formula; space group; system; theory; lattice constant a [Å]; lattice constant b [Å]; lattice constant c [Å]; density [g/cm³]; mean distance to the nearest neighbour [Å]; shortest distance from Lu to its first shell of neighbours [Å]
monoclinic Lu2Cr2C3; C2/m, monoclinic; +1.6% equibiaxial strain in (100); DFT (r2SCAN); 10.30; 3.322; 5.523; 9.014; 2.053; 2.390